Simulation summary

Task: estimate the r²SCAN result for Zn3Cu2Ni4 (C2/m).
Answer: Ni 3d PDOS at EF (states/eV/Ni atom) 0.89, Cu 3d PDOS at EF (states/eV/Cu atom) 0.16 and Zn 3d PDOS at EF (states/eV/Zn atom) 0.018